WC-type TaC (space group No. 187) was studied in PBE, where its unit-cell volume (2 atoms) equals 23.23 Å³.

Within r²SCAN+D3(BJ), CaTe (space group No. 166) is found to have a unit-cell volume (hexagonal axes) of 514.8 Å³ and a number of formula units Z of 6.

Within SevenNet-0 (machine-learned potential), Zn3Co6Si2Ge (space group No. 65) is found to have a unit-cell volume (24 atoms) of 277.1 Å³.

Within r2SCAN, ThTc2Ru2B4 (space group P42) is found to have a unit cell volume (Z = 2) of 229.7 Å³.

SnBa3Br2 (space group No. 71) was studied in r²SCAN+rVV10, where its volume of the unit cell (12 atoms) equals 486.5 Å³.

Na2PH (space group No. 107) was studied in r2SCAN, where its unit cell volume equals 160.2 Å³ and its number of atoms in the cell equals 8.

Within PBE+D3(BJ), Na3Bi (space group Fm-3m) is found to have a volume of the conventional unit cell of 434.5 Å³ and a number of formula units Z of 4.

Within GFN1-xTB (tight binding), Ga3AlNAs3 (space group No. 8) is found to have a volume of the conventional unit cell (16 atoms) of 320.9 Å³ and a volume per atom of 20.05 Å³.

Within r2SCAN, MoTa (space group No. 129) is found to have a cell volume V of 133.4 Å³ and a number of atoms in the cell of 8.

CuY2Te3Cl (space group No. 156) was studied in r²SCAN+rVV10, where its unit-cell volume equals 204.8 Å³ and its number of atoms in the cell equals 7.

Cs2IrTe3O12 (space group C2/m) was studied in r2SCAN, where its unit cell volume equals 529.6 Å³ and its number of formula units Z equals 2.

NbAlO4 (space group No. 13) was studied in r2SCAN, where its cell volume V equals 120.3 Å³, its number of formula units Z equals 2 and its volume per atom equals 10.02 Å³.

MnCrO4 (space group Cmmm) was studied in r²SCAN+rVV10, where its unit-cell volume (Z = 2) equals 111.0 Å³ and its volume per atom equals 9.250 Å³.

In3Rh4Sc (space group No. 12) was studied in HSE06, where its unit cell volume (16 atoms) equals 260.8 Å³.

Within r²SCAN+U, Bi2CoFeO6 (space group P4mm) is found to have a unit cell volume of 132.1 Å³ and a number of formula units Z of 1.

Cu3Sr2S5 (space group No. 71) was studied in PBEsol, where its unit cell volume equals 393.2 Å³ and its number of atoms in the cell equals 20.